Calculated properties

Crystal	Space group	Case	Theory	Work function [eV]
Zr$_3$Fe$_4$Si$_4$	Immm	(121) surface plane	r²SCAN+rVV10	4.27
V2AlC	-	(11-20) film, about 7 Å thick (on the ordered crystal's own axes), with In for the outermost Al	GGA-PBEsol	3.79
Li2CaAg2P2	R-3m	(10-11) surface, 3.6 Å film	GGA-PBEsol	3.21
SrAgAl$_6$	P4/mmm	(100) surface plane, SrAgAl$_2$-terminated, with 4 Al beneath	r²SCAN	3.65
FeSiB	C2/m	(11$\bar{2}$) surface plane	r²SCAN	4.80
Ca$_2$W$_2$N$_5$	C2/m	(001) surface plane, d$_{slab}$ = 11.4 Å	r²SCAN	2.70
Ti$_5$TaC$_3$	C2/m	(001) surface plane	r²SCAN	4.40
AuCu2NiSn2	C2/m	(100) surface, 13.0 Å film	WC	4.46
Y$_2$Rh$_3$Ge	R$\bar{3}$m	(0001) surface plane, terminated by a half layer of Ge, with Y beneath	r²SCAN	3.00
Ni$_3$Pt$_7$	C2/m	(11$\bar{2}$) surface plane	r²SCAN	5.26
SrIrZnSn	R3m	(11-20) surface, 4.4 Å film	GGA-PBEsol	3.26
ScO	Fm-3m	(100) surface	r²SCAN	2.15
Lu$_5$Si$_3$C	P6$_3$/mcm	(0001) surface plane	r²SCAN	2.68
Ta$_2$ZnGa$_5$	P$\bar{4}$m2	(111) surface plane	r²SCAN	4.44
InTe$_2$	P$\bar{3}$m1	(0001) surface plane	rev-vdW-DF2	5.47
Bi$_3$Ti$_3$O$_{11}$	Pn$\bar{3}$	(111) surface plane	r²SCAN	5.88